DFT results

SrVH2O [I4/mcm] was studied in r2SCAN, where its K/G equals 1.37, its longitudinal sound velocity equals 6.50 km s⁻¹, its transverse elastic wave velocity vt equals 3.95 km s⁻¹, its mean sound velocity vm equals 4.36 km s⁻¹, its Debye temperature (ΘD) equals 578 K and its minimum lattice thermal conductivity κ_min equals 1.6 W/(m K).

Within r2SCAN, AgMgSn2Se4 [P2/m] (remark: metallic, and in good metals electrons carry most of the heat) is found to have a K/G of 2.19, a longitudinal sound velocity of 4.08 km s⁻¹, a transverse elastic wave velocity vt of 2.17 km s⁻¹, a mean sound velocity vm of 2.43 km s⁻¹, a Debye temperature (ΘD) of 252 K and a minimum lattice thermal conductivity κ_min of 0.57 W/(m K).

a Ta3V2C5(110) slab [I4/mmm] (4.3 Å film) was studied in HSE06, where its theoretical Eg equals 0.00 eV.

Within r²SCAN with HSE06 band edges, a nickel-on-lithium substitution (NiLi) in lithium triniobate (LiNb3O8) [Cmcm] (in the growth that favours it most) (remark: further charges may be stable) is found to have a formation energy ΔEf with the Fermi level at the center of the bandgap of -0.34 eV.

Rb3PbPu3S8 [R-3m] was studied in r²SCAN+rVV10, where its electric field gradient Vzz at Rb equals -4.85 ×10²¹ V/m², its Rb-site field-gradient asymmetry parameter equals 0.88, its unsigned quadrupole coupling constant (QCC) of Rb equals 15.7 MHz, its Rb NQR frequency ν_NQR (highest line) equals 8.78 MHz, its electric field gradient Vzz at Pb equals 1.56 ×10²¹ V/m² and its Pb-site field-gradient asymmetry parameter equals 0.27.

P63/mmc MoSe2(0001) on P-4m2 CdZnTe2(100) [zincblende (110)] was studied in r²SCAN+rVV10 with HSE06 band edges, where its barrier height for holes going from MoSe2 to CdZnTe2 equals -0.03 eV and its barrier height for electrons going from CdZnTe2 to MoSe2 equals -0.16 eV.

YCuZn [C2/m] was studied in r2SCAN, where its electric field gradient Vzz at Zn equals 3.65 ×10²¹ V/m², its Zn-site field-gradient asymmetry parameter equals 0.28, its unsigned quadrupole coupling constant (QCC) of Zn equals 10.8 MHz and its Zn NQR frequency ν_NQR (highest line) equals 3.19 MHz.

TiPdAs [Pnma] was studied in r2SCAN, where its unsigned quadrupole coupling constant (QCC) of As equals 43.2 MHz and its As NQR frequency ν_NQR (highest line) equals 22.0 MHz.

Li7Ge2 [Cmmm] was studied in r2SCAN, where its imaginary part of the interband dielectric function at 0.5 eV equals 4.4, its imaginary part of the interband dielectric function at 0.75 eV equals 7.4, its imaginary part of the interband dielectric function at 1 eV equals 14, its imaginary part of the interband dielectric function at 1.25 eV equals 12, its imaginary part of the interband dielectric function at 1.5 eV equals 13 and its imaginary part of the interband dielectric function at 2 eV equals 20.

Within vdW-DF2, ZnMnSiO5 [P-1] (remark: not the ground state) is found to have a maximum local spin moment of 2.650 μB.

CsRbSnTeS2 [C2/m] was studied in r²SCAN+rVV10, where its m*_DOS (electrons) equals 0.75 mₑ, its effective density of states in the conduction band at 300 K equals 1.6e+19 cm⁻³, its energy separation to the next conduction band equals 0.23 eV, its hole effective mass equals 1.5 mₑ, its m*_DOS,h equals 1.6 mₑ and its VB effective density of states at 300 K equals 4.9e+19 cm⁻³.

Within r2SCAN, an interstitial sodium atom (Na_i) in amorphous ZnSnO3 (mean over sites, Fermi level at the valence band's top, against bcc Na) (remark: the same calculation in HSE06 failed its lab check; a learned potential made the glass) is found to have a ΔEf (charge state +1) of -2.89 eV.

Within optPBE-vdW, YCuP [P-6m2] (remark: without LO-TO splitting) is found to have a highest-frequency Γ mode without LO–TO splitting of 334 cm^-1.

NaGaAs [C2/m] (+3.38% shear strain between [001] and [010]) was studied in r2SCAN, where its frequency of the lowest Γ-point optical mode (negative values denote imaginary frequencies) equals 84.51 cm^-1.

Within r²SCAN+rVV10, Nb2NiSe2S4 [C2/m] (at 600 K) is found to have a 50% thermal conductivity accumulation frequency at 100 nm grain size of 73 cm^-1 and a 90% thermal conductivity accumulation frequency at 100 nm grain size of 190 cm^-1.

Within r2SCAN, a tetragonal La-1111(102) slab (terminated by FeO over As) is found to have a surface energy σ of 0.82 J m-2.

Within r2SCAN, KCaHF2 [P4/mmm] is found to have a basal-plane hole effective mass of 5.3 mₑ and a hole eff. mass (c direction) of 0.57 mₑ.

CaLa14Sc [P4/mmm] was studied in r2SCAN, where its electric field gradient Vzz at Ca equals -0.41 ×10²¹ V/m², its Ca-site field-gradient asymmetry parameter equals 0.00, its unsigned quadrupole coupling constant (QCC) of Ca equals 0.405 MHz, its Ca NQR frequency ν_NQR (highest line) equals 0.087 MHz, its electric field gradient Vzz at Sc equals -0.68 ×10²¹ V/m² and its Sc-site field-gradient asymmetry parameter equals 0.00.

Within r2SCAN, TiCo2Ga5 [I4/mmm] is found to have an electronic DOS at the Fermi energy of 0.47 per eV per atom.

Within HSE06+D3, CaMgP2Te6 [R3] is found to have an atomic volume of 31.9 Å^3/atom.

Within N12, Lu6Al2N [Fm-3m] is found to have a formation energy per atom of -0.52 eV/atom.

Within r²SCAN + spin-orbit coupling, hole transport in Ag2SiSe3 [Cc] is found to have a S (300 K, doping 1e+18 cm⁻³) of 663 μV/K, a S (300 K, doping 1e+19 cm⁻³) of 466 μV/K, a S (300 K, doping 1e+20 cm⁻³) of 273 μV/K and a S (300 K, doping 1e+21 cm⁻³) of 96 μV/K.

MgPd4Ag3 [I4/mmm] was studied in r2SCAN, where its atomic volume equals 15.9 Å^3/atom.

Within r2SCAN, TlMgRuF6 [Cm] is found to have a 6s orbital population per Tl atom (occupied states) of 1.9, a centroid of the occupied Tl 6s PDOS (E_VBM = 0) of -4.44 eV, a 6p orbital population per Tl atom (occupied states) of 0.4, a centroid of the occupied Tl 6p PDOS (E_VBM = 0) of -5.15 eV, a 4d orbital population per Ru atom (occupied states) of 6.0 and a centroid of the occupied Ru 4d PDOS (E_VBM = 0) of -2.37 eV.

an As2Te3 (100)/tetragonal BaTiO3 (100) stack was studied in r²SCAN+rVV10, where its ideal work of separation (W_sep) equals 0.305 J m-2, its shortest interatomic distance across the interface equals 2.86 Å and its interface dipole barrier equals -0.523 eV.

CaHfSi2O7 [C2] was studied in Boltzmann equation in r²SCAN, where its ratio of coherence conductivity κc to total lattice thermal conductivity κL at 300 K (BTE with the r2SCAN functional) equals 12.46 %, its lattice thermal conductivity anisotropy ratio κ_max/κ_min at 300 K (BTE, r2SCAN) equals 1.68, its r2SCAN BTE phonon thermal conductivity κph in the direction of poorest heat conduction at 300 K equals 2.34 W/(m K), its mean relative phonon linewidth at 300 K (BTE, r2SCAN) equals 3.71 % and its Tr(κL)/3 (r2SCAN, T = 300 K) equals 3 W/(m K).

Nb2RhPd6 [C2/m] was studied in r2SCAN, where its mean Nb Bader volume equals 12.8 Å³, its mean Rh Bader volume equals 15.7 Å³ and its mean Pd Bader volume equals 16.0 Å³.

The complex formed by an interstitial oxygen atom and a substitutional gold atom (O_i–Au_Si) in silicon-I was studied in HSE06, where its pairing energy for (Au_Si-O_i)^+ formed from Au_Si^+ + O_i^0 (energy cost of separating the pair) equals 0.63 eV, its pairing energy for (Au_Si-O_i)^0 formed from Au_Si^0 + O_i^0 (energy cost of separating the pair) equals 0.54 eV and its pairing energy for (Au_Si-O_i)^- formed from Au_Si^- + O_i^0 (energy cost of separating the pair) equals 0.51 eV.

Within HSE06, Y6TeO12 [R-3] is found to have an atomic volume of 13.5 Å^3/atom.

Within r2SCAN, MoPd2Zn [P4/mmm] is found to have an imaginary part of the interband dielectric function at 0.5 eV of 96, an imaginary part of the interband dielectric function at 0.75 eV of 97, an imaginary part of the interband dielectric function at 1 eV of 52, an imaginary part of the interband dielectric function at 1.25 eV of 43, an imaginary part of the interband dielectric function at 1.5 eV of 35 and an imaginary part of the interband dielectric function at 2 eV of 24.

VPd5 [Amm2] was studied in r2SCAN, where its nearest-neighbour bond length d(V–Pd) equals 2.64 Å and its minimum Pd–Pd interatomic distance equals 2.70 Å.

BaSr2 [Pnma] was studied in r2SCAN, where its formation energy per atom equals -0.02 eV/atom.